{"compound": "tin sulfide SnS2", "space_group": "Pbca, No. 61", "system": "constrained to the ZrS2 lattice", "method": "revM06", "calculated electronic band gap [eV]": 2.22, "lab value": "unstrained SnS2 (CdI2 type, P-3m1): band gap 2.21 eV (single crystal, 300 K, indirect, allowed transitions, optical absorption)"}
{"compound": "NiHo2B4O10", "space_group": "P21/c, No. 14", "system": "evaluated at temperature T = 300 K", "method": "r²SCAN+U", "cutoff frequency for 50% of the phonon heat transport in 100 nm grains [cm-1]": 88, "cutoff frequency for 90% of the phonon heat transport in 100 nm grains [cm-1]": 438}
{"compound": "hafnium ruthenium nickel silicide HfRuNiSi2", "space_group": "I-4m2, No. 119", "method": "GAM", "heat of formation [eV atom⁻¹]": -0.90}
{"compound": "magnesium rhodium iridium oxide Mg2RhIrO8", "space_group": "Cmmm, No. 65", "system": "evaluated at temperature T = 300 K", "method": "r²SCAN", "cutoff frequency for 50% of the phonon heat transport in 100 nm grains [cm-1]": 126, "cutoff frequency for 90% of the phonon heat transport in 100 nm grains [cm-1]": 246}
{"compound": "ordered ScTe0.5S0.5", "space_group": "R-3m, No. 166", "method": "r²SCAN", "phonon-limited in-plane resistivity ρ_ab at 300 K [μΩ cm]": 51.28, "phonon-limited electrical resistivity ρ_c at 300 K [μΩ cm]": 257.9, "electron-phonon mass enhancement parameter λ": 0.341, "mean free path l_e of conduction electrons at 300 K [nm]": 6.984}
{"compound": "WMo2C3", "space_group": "Cm", "method": "r²SCAN", "volume per atom [Å³ per atom]": 10.4}
{"compound": "copper aluminum bromide CuAlBr4", "space_group": "P-42c, No. 112", "system": "aluminum interstitial (Al_i), chemical potential limit: equilibrium with host decomposition phases", "method": "r²SCAN+rVV10 with HSE06 band edges", "remark": "further charges may be stable", "formation energy (charge +3, Fermi level at VBM) [eV]": 1.87, "formation energy (charge +2, Fermi level at VBM) [eV]": 2.65, "formation energy (charge +1, Fermi level at VBM) [eV]": 3.27, "formation energy (charge 0, Fermi level at VBM) [eV]": 5.75, "formation energy (charge -1, Fermi level at VBM) [eV]": 9.05}
{"compound": "Ta3Mo3Al2C4", "space_group": "P-3m1", "system": "neutral Ta vacancy (3-fold site), 48-atom cell", "method": "HSEsol", "remark": "doubtful: the cells may differ in a second way, such as a distortion that only some of them made, so their differences needn't come from the stated change", "near-Fermi-level density of states (DOS, window half-width ≈ 0.4 eV) [states/eV per atom]": 0.326}